DFT results

Q: What does DFT-r2SCAN give for TiTaMnFe (space group P4mm)?
A: The interband ε2 (0.5 eV) is 37, the interband ε2 (0.75 eV) is 22, the interband ε2 (1 eV) is 20, the interband ε2 (1.25 eV) is 22, the interband ε2 (1.5 eV) is 27 and the interband ε2 (2 eV) is 32.